When cesium aluminum bismuth hydride (CsAlBiH) in P3m1 is calculated with DFT (r2SCAN) (remark: doubtful), the hole eff. mass (directional harmonic avg.) is 0.137 m_0. When cesium sodium bromide (CsNaBr2) in P4/nmm (+0.75% equibiaxial strain in (001)) is calculated with hybrid DFT (HSE06) (remark: doubtful), the hole eff. mass (directional harmonic avg.) is 1.310 m_0. We ran DFT (r2SCAN) on HgInPS in R3m and found that its hole eff. mass (directional harmonic avg.) is 0.157 m_0. We ran rVV10 on C12H32N2O9 in C2 (remark: doubtful) and found that its hole eff. mass (directional harmonic avg.) is 8.028 m_0. When magnesium cadmium selenide (MgCd4Se5) in R3m is calculated with DFT (PBEsol), the hole eff. mass (directional harmonic avg.) is 0.214 m_0, the Hill shear modulus is 15.30 GPa, the modulus of elasticity (Hill average) is 41.73 GPa, the C11 is 76.58 GPa and the C12 is 40.94 GPa. We ran DFT (LDA) on barium molybdenum oxide (BaMoO4) in I41/a (at 16 GPa) and found that its hole eff. mass (directional harmonic avg.) is 2.728 m_0. We ran r2SCAN+D3(BJ)+SOC on sodium neptunium oxide (Na5NpO6) in C2/m (remark: doubtful) and found that its hole eff. mass (directional harmonic avg.) is 6.276 m_0. When ZrGeO4 in C2221 is calculated with vdW-DF-cx (remark: doubtful), the hole eff. mass (directional harmonic avg.) is 2.916 m_0. We ran DFT (PBEsol) on Ba3SrH6Br2 in Cm and found that its hole eff. mass (directional harmonic avg.) is 0.329 m_0, its Hill shear modulus is 18.85 GPa, its modulus of elasticity (Hill average) is 47.84 GPa, its frequency of the highest optical mode at Γ in the computed cell is 979.6 cm^-1, its Ba2H3Br–Sr2H3Br mixing energy (P-3m1 endmembers as reference) is 5.389 meV atom⁻¹ and its Poisson's ratio νH in the Hill approximation is 0.269. When hafnium zirconium tin oxide (HfZrSn2O8) in C2 is calculated with optB86b-vdW, the hole eff. mass (directional harmonic avg.) is 2.146 m_0. When magnesium mercury sulfide (MgHgS2) in Cm is calculated with SCAN+rVV10, the hole eff. mass (directional harmonic avg.) is 0.448 m_0. When corundum-type Mg4O9Ta2 (-1% equibiaxial strain in (11-20)) is calculated with DFT (PBEsol) (remark: doubtful), the hole eff. mass (directional harmonic avg.) is 1.267 m_0. We ran DFT (LDA) on Mg8SSeTe6 in Pm and found that its hole eff. mass (directional harmonic avg.) is 0.655 m_0. When B2O9S2 in C2 (at 6 GPa) is calculated with MS1, the hole eff. mass (directional harmonic avg.) is 2.329 m_0. We ran rVV10 on HfSn2S3Se3 in P3m1 and found that its hole eff. mass (directional harmonic avg.) is 0.335 m_0, its Hill shear modulus is 20.39 GPa, its modulus of elasticity (Hill average) is 51.42 GPa, its C11 is 110.6 GPa and its C12 is 28.97 GPa. We ran mTASK on Hf2FePtSb2 in I-42d and found that its hole eff. mass (directional harmonic avg.) is 1.108 m_0. We ran MN15-L on titanium iridium rhodium arsenide (Ti4IrRh3As4) in P-43m and found that its hole eff. mass (directional harmonic avg.) is 0.539 m_0. When AgLuOSe in P4/nmm is calculated with DFT (PBEsol) (remark: doubtful), the hole eff. mass (directional harmonic avg.) is 0.333 m_0. We ran DFT (r2SCAN) on Cs5AuS2Se in P4/mmm and found that its hole eff. mass (directional harmonic avg.) is 1.386 m_0 and its frequency of the highest optical mode at Γ in the computed cell is 365.9 cm^-1. We ran DFT (r2SCAN) on AlHgPSe in R3m and found that its hole eff. mass (directional harmonic avg.) is 0.229 m_0. When C20H14S2 in P21/c (at 2 GPa) is calculated with SCC-DFTB+LJ (tight binding) (remark: doubtful), the hole eff. mass (directional harmonic avg.) is 5.846 m_0. When YSeI in Pmmn is calculated with r2SCAN+D3(BJ) (remark: doubtful), the hole eff. mass (directional harmonic avg.) is 0.861 m_0. When Br3ClCs2InK in Pm is calculated with DFT (r2SCAN) (remark: doubtful), the hole eff. mass (directional harmonic avg.) is 1.385 m_0. We ran r2SCAN+D4 on Cd3HgS2Se2 in Pmm2 and found that its hole eff. mass (directional harmonic avg.) is 0.221 m_0.